According to DFT-PBE, Al4 Be5 Fe2 (#12) has a unit cell volume of 249.1 Å³, a number of atoms in the cell of 22 and a volume per atom of 11.32 Å³.

At the MACE-MPA-0 (machine-learned potential) level, Mo2GaC MAX phase shows a unit cell volume of 106.1 Å³ and a number of atoms in the cell of 8.

According to DFT-PBEsol, Fe1 Ni2 Te4 (#12) has a unit cell volume of 268.2 Å³ and a number of atoms in the cell of 14.

According to AM05, Al1 As1 N2 Zr4 (#187) has a unit cell volume (Z = 1) of 126.1 Å³.

According to rev-vdW-DF2, GaN (P-6m2) has a unit cell volume of 54.72 Å³ and a number of formula units Z of 2.

At the DFT (LDA) level, Hf2 O1 Sn2 (#164) shows a unit cell volume of 93.70 Å³, a number of formula units Z of 1 and a volume per atom of 18.74 Å³.

According to PET-OMat-S (machine-learned potential), Li2NbTaO6 (R3) has a unit cell volume (hexagonal axes) of 347.3 Å³, a number of formula units Z of 3 and a volume per atom of 11.58 Å³.

According to DFT (r2SCAN), orthorhombic calcium zirconium oxide has a unit cell volume of 258.0 Å³ and a number of formula units Z of 4.

At the DFT (r2SCAN) level, YZn2Al (Cmcm) shows a unit cell volume (Z = 4) of 296.0 Å³ and a volume per atom of 18.50 Å³.

According to DFT-PBE, Li1 Si1 Y1 (#189) has a unit cell volume (Z = 3) of 180.3 Å³.

According to MACE-MPA-0 (machine-learned potential), B2 CaCd (#221) has a unit cell volume (Z = 1) of 57.24 Å³.

At the PET-MAD-S 1.6 (machine-learned potential) level, Cs1 S2 Y1 (#166) shows a unit cell volume (hexagonal axes, 12 atoms) of 349.5 Å³ and a volume per atom of 29.12 Å³.

According to DFT-PBE, Hf2 Nb1 O8 Ti1 (#119) has a unit cell volume (Z = 2) of 251.8 Å³.

According to r2SCAN+U, Cu2NiTeO6 (Ibca) has a unit cell volume (80 atoms) of 870.4 Å³.

At the r2SCAN+rVV10 level, LISe (LiInSe2) (#141) shows a unit cell volume of 345.9 Å³, a number of formula units Z of 4 and a volume per atom of 21.62 Å³.

According to r2SCAN+rVV10, As1 La2 P1 (#166) has a unit cell volume (hexagonal axes) of 342.6 Å³ and a number of formula units Z of 3.